We ran DFT (r2SCAN) on Li3MnTi2S6 in C2/m and found that its energy above the ground-state hull is 9 meV atom⁻¹, its cohesive energy is 4.42 eV per atom and its calculated density is 3.03 g/cm3.
When tetragonal Cs$_2$Rb$_3$Br$_3$F$_2$ in I4/mmm is calculated with r²SCAN+rVV10, the energy above the ground-state hull is 83 meV atom⁻¹, the cohesive energy is 3.33 eV per atom and the calculated density is 3.56 g/cm3.
When monoclinic RbMnW$_2$O$_8$ in C2/m is calculated with r²SCAN+U, the energy above the ground-state hull is 58 meV atom⁻¹ and the calculated density is 4.98 g/cm3.
When orthorhombic Mg(IO$_3$)Cl in Cmce is calculated with r²SCAN+rVV10, the energy above the ground-state hull is 0.0 meV atom⁻¹, the cohesive energy is 3.56 eV per atom, the calculated density is 4.27 g/cm3 and the DFT+SOC formation energy is -1.357 eV per atom.
We ran DFT (r2SCAN) on orthorhombic Ra$_2$HgF$_6$ in Immm and found that its energy above the ground-state hull is 51 meV atom⁻¹, its cohesive energy is 4.16 eV per atom, its calculated density is 7.44 g/cm3 and its DFT+SOC formation energy is -3.192 eV per atom.
We ran r²SCAN+rVV10 on triclinic C$_{17}$H$_{12}$F$_4$O in P-1 and found that its energy above the ground-state hull is 318 meV atom⁻¹, its cohesive energy is 5.10 eV per atom and its calculated density is 1.56 g/cm3.
When trigonal SnAs$_4$Te$_7$ in P-3m1 is calculated with r²SCAN+rVV10, the energy above the ground-state hull is 27 meV atom⁻¹, the cohesive energy is 2.80 eV per atom, the calculated density is 6.34 g/cm3 and the DFT+SOC formation energy is -0.023 eV per atom.
We ran DFT (r2SCAN) on triclinic RaSrEuBiO$_6$ in P-1 and found that its energy above the ground-state hull is 27 meV atom⁻¹, its cohesive energy is 4.90 eV per atom, its calculated density is 7.95 g/cm3 and its DFT+SOC formation energy is -2.379 eV per atom.
When rhombohedral NaTmS$_2$ in R-3m is calculated with DFT (r2SCAN) (remark: 4f levels left out), the energy above the ground-state hull is 0.0 meV atom⁻¹ and the calculated density is 4.86 g/cm3.
When monoclinic C$_{15}$H$_{13}$F in Cc is calculated with r²SCAN+rVV10, the energy above the ground-state hull is 170 meV atom⁻¹, the cohesive energy is 5.14 eV per atom and the calculated density is 1.33 g/cm3.
We ran r²SCAN+rVV10 on NaTlSrCl6 in P-31c and found that its energy above the ground-state hull is 39 meV atom⁻¹, its cohesive energy is 3.31 eV per atom, its calculated density is 3.48 g/cm3 and its DFT+SOC formation energy is -1.823 eV per atom.
We ran DFT (r2SCAN) on Ti2OsPdSb2 in I-42d and found that its energy above the ground-state hull is 0.0 meV atom⁻¹, its cohesive energy is 5.10 eV per atom, its calculated density is 9.03 g/cm3 and its DFT+SOC formation energy is -0.640 eV per atom.
When triclinic C$_{12}$H$_9$Br$_2$NO$_2$S in P-1 is calculated with r²SCAN+rVV10, the energy above the ground-state hull is 306 meV atom⁻¹, the cohesive energy is 4.92 eV per atom and the calculated density is 2.08 g/cm3.
When CeAsO3 in P21/m is calculated with r²SCAN+U, the energy above the ground-state hull is 21 meV atom⁻¹ and the calculated density is 6.30 g/cm3.
When monoclinic C$_{11}$H$_7$N in P2$_1$ is calculated with r²SCAN+rVV10, the energy above the ground-state hull is 208 meV atom⁻¹, the cohesive energy is 5.51 eV per atom and the calculated density is 1.37 g/cm3.
We ran r²SCAN+rVV10 on orthorhombic C$_8$H$_{20}$Cl$_4$O$_6$Tc in Fdd2 and found that its energy above the ground-state hull is 137 meV atom⁻¹, its cohesive energy is 4.09 eV per atom and its calculated density is 1.90 g/cm3.